First-principles data

GFN1-xTB (tight binding) run on orthorhombic GaB3N4 in Imm2, no. 44 (remark: doubtful: it relaxed to a cell whose proportions differ from the given one's by over 8%) finished: unit cell volume (16 atoms) = 187.6 Å³, volume per atom = 11.72 Å³
DFT-r2SCAN run on orthorhombic TiV2Mo3B4 in Amm2, no. 38 finished: volume of the conventional unit cell (Z = 2) = 215.6 Å³, volume per atom = 10.78 Å³